Computed values

DFT-r2SCAN run on ThMn12-type Fe12Zr finished: distance to the convex hull = 51 meV per atom, E_coh = 4.74 eV per atom, Fermi-level density of states = 0.54 per eV per atom, band-structure Sommerfeld coefficient γ_band = 16.6 mJ/(mol K²), density ρ = 7.61 g/cc
DFT-r2SCAN run on RhFe4Hf (space group F-43m, no. 216) finished: distance to the convex hull = 99 meV per atom, E_coh = 5.29 eV per atom, Fermi-level density of states = 0.69 per eV per atom, band-structure Sommerfeld coefficient γ_band = 9.78 mJ/(mol K²), density ρ = 10.33 g/cc, formation energy with SOC = -0.219 eV per atom
DFT-r2SCAN run on RhCr2C (space group R-3m, no. 166) finished: distance to the convex hull = 77 meV per atom, E_coh = 5.01 eV per atom, Fermi-level density of states = 0.88 per eV per atom, band-structure Sommerfeld coefficient γ_band = 8.32 mJ/(mol K²), density ρ = 8.15 g/cc
r²SCAN+rVV10 run on LaSb3 (space group C2/m, no. 12) finished: distance to the convex hull = 61 meV per atom, E_coh = 3.88 eV per atom, Fermi-level density of states = 0.36 per eV per atom, band-structure Sommerfeld coefficient γ_band = 3.40 mJ/(mol K²), density ρ = 6.99 g/cc, formation energy with SOC = -0.723 eV per atom
r²SCAN+rVV10 run on Cd2CuCs3Cl9 (space group P-3m1, no. 164) finished: distance to the convex hull = 25 meV per atom, E_coh = 3.11 eV per atom, Fermi-level density of states = 0.16 per eV per atom, band-structure Sommerfeld coefficient γ_band = 5.5 mJ/(mol K²), density ρ = 4.18 g/cc
r²SCAN+rVV10 run on NpIn2F4 (space group P-1, no. 2) finished: distance to the convex hull = 279 meV per atom, E_coh = 4.64 eV per atom, Fermi-level density of states = 0.40 per eV per atom, band-structure Sommerfeld coefficient γ_band = 6.58 mJ/(mol K²), density ρ = 5.18 g/cc, formation energy with SOC = -2.644 eV per atom
DFT-r2SCAN run on Sc8As4S3 (space group C2/m, no. 12) finished: distance to the convex hull = 39 meV per atom, E_coh = 5.19 eV per atom, Fermi-level density of states = 0.47 per eV per atom, band-structure Sommerfeld coefficient γ_band = 16.5 mJ/(mol K²), density ρ = 4.15 g/cc
DFT-r2SCAN run on Ti4IrAl (space group C2/m) finished: distance to the convex hull = 59 meV per atom, E_coh = 5.43 eV per atom, Fermi-level density of states = 0.64 per eV per atom, band-structure Sommerfeld coefficient γ_band = 9.12 mJ/(mol K²), density ρ = 7.16 g/cc, formation energy with SOC = -0.523 eV per atom
DFT-r2SCAN run on NiMn2Cr (space group P4/mmm, no. 123) finished: distance to the convex hull = 0.0 meV per atom, E_coh = 3.80 eV per atom, Fermi-level density of states = 0.49 per eV per atom, band-structure Sommerfeld coefficient γ_band = 4.56 mJ/(mol K²), density ρ = 7.00 g/cc
r²SCAN+U run on Pd3CoBi2O8 (space group P-1, no. 2) finished: distance to the convex hull = 0.0 meV per atom, Fermi-level density of states = 0.20 per eV per atom, band-structure Sommerfeld coefficient γ_band = 6.7 mJ/(mol K²), density ρ = 8.97 g/cc, formation energy with SOC = -0.994 eV per atom
DFT-r2SCAN run on AgLaSr2 (space group P4mm, no. 99) finished: distance to the convex hull = 58 meV per atom, E_coh = 2.69 eV per atom, Fermi-level density of states = 0.80 per eV per atom, band-structure Sommerfeld coefficient γ_band = 7.56 mJ/(mol K²), density ρ = 4.41 g/cc
DFT-r2SCAN run on SnRh4Y5 (space group P4/mmm, no. 123) finished: distance to the convex hull = 43 meV per atom, E_coh = 5.40 eV per atom, Fermi-level density of states = 0.37 per eV per atom, band-structure Sommerfeld coefficient γ_band = 8.7 mJ/(mol K²), density ρ = 7.59 g/cc, formation energy with SOC = -0.839 eV per atom
r²SCAN+U run on FeAg2Rb3F9 (space group P-3m1, no. 164) finished: distance to the convex hull = 10 meV per atom, Fermi-level density of states = 0.18 per eV per atom, band-structure Sommerfeld coefficient γ_band = 6.3 mJ/(mol K²), density ρ = 4.75 g/cc
DFT-r2SCAN run on Ir5ZrY4 (space group P4/mmm, no. 123) finished: distance to the convex hull = 19 meV per atom, E_coh = 6.66 eV per atom, Fermi-level density of states = 0.37 per eV per atom, band-structure Sommerfeld coefficient γ_band = 8.8 mJ/(mol K²), density ρ = 11.96 g/cc, formation energy with SOC = -0.857 eV per atom
DFT-r2SCAN run on Zn5Rh3 (space group I4/mmm, no. 139) finished: distance to the convex hull = 25 meV per atom, E_coh = 3.37 eV per atom, Fermi-level density of states = 0.24 per eV per atom, band-structure Sommerfeld coefficient γ_band = 4.48 mJ/(mol K²), density ρ = 9.87 g/cc
DFT-r2SCAN run on WTi2Zr (space group P4/mmm, no. 123) finished: distance to the convex hull = 128 meV per atom, E_coh = 5.68 eV per atom, Fermi-level density of states = 1.58 per eV per atom, band-structure Sommerfeld coefficient γ_band = 14.92 mJ/(mol K²), density ρ = 8.50 g/cc, formation energy with SOC = 0.085 eV per atom
DFT-r2SCAN run on Ga2V3Nb (space group C2/m, no. 12) finished: distance to the convex hull = 121 meV per atom, E_coh = 4.56 eV per atom, Fermi-level density of states = 0.55 per eV per atom, band-structure Sommerfeld coefficient γ_band = 7.86 mJ/(mol K²), density ρ = 7.31 g/cc
r²SCAN+rVV10 run on Bi (space group Pmmn) finished: distance to the convex hull = 36 meV per atom, E_coh = 2.51 eV per atom, Fermi-level density of states = 0.18 per eV per atom, band-structure Sommerfeld coefficient γ_band = 0.43 mJ/(mol K²), density ρ = 9.99 g/cc, formation energy with SOC = 0.043 eV per atom [measured: Bi (R-3m): cohesive energy = 50 kcal/mol (298 K), Sommerfeld coefficient = 0.008 mJ/(mol K²), density = 9.78 g/cm³]
DFT-r2SCAN run on RuZr4Sc (space group C2/m, no. 12) finished: distance to the convex hull = 55 meV per atom, E_coh = 5.72 eV per atom, Fermi-level density of states = 0.78 per eV per atom, band-structure Sommerfeld coefficient γ_band = 11.04 mJ/(mol K²), density ρ = 6.68 g/cc
DFT-r2SCAN run on Ag3Ga2Al6 (space group R-3m) finished: distance to the convex hull = 48 meV per atom, E_coh = 3.23 eV per atom, Fermi-level density of states = 0.35 per eV per atom, band-structure Sommerfeld coefficient γ_band = 9.0 mJ/(mol K²), density ρ = 5.74 g/cc
DFT-r2SCAN run on VNbAs (space group Pnma, no. 62) finished: distance to the convex hull = 0.0 meV per atom, E_coh = 5.30 eV per atom, Fermi-level density of states = 0.64 per eV per atom, band-structure Sommerfeld coefficient γ_band = 4.53 mJ/(mol K²), density ρ = 7.98 g/cc
DFT-r2SCAN run on Zn9Pt2Sr (space group I41/amd, no. 141) finished: distance to the convex hull = 0.0 meV per atom, E_coh = 2.63 eV per atom, Fermi-level density of states = 0.51 per eV per atom, band-structure Sommerfeld coefficient γ_band = 14.4 mJ/(mol K²), density ρ = 9.08 g/cc, formation energy with SOC = -0.421 eV per atom
DFT-r2SCAN run on Ag6Y2Ca (space group P6/mmm, no. 191) finished: distance to the convex hull = 56 meV per atom, E_coh = 3.31 eV per atom, Fermi-level density of states = 0.59 per eV per atom, band-structure Sommerfeld coefficient γ_band = 12.51 mJ/(mol K²), density ρ = 7.13 g/cc
DFT-r2SCAN run on Hf2MoZn2 (space group Cmmm) finished: distance to the convex hull = 100 meV per atom, E_coh = 4.39 eV per atom, Fermi-level density of states = 0.73 per eV per atom, band-structure Sommerfeld coefficient γ_band = 8.65 mJ/(mol K²), density ρ = 10.95 g/cc, formation energy with SOC = -0.137 eV per atom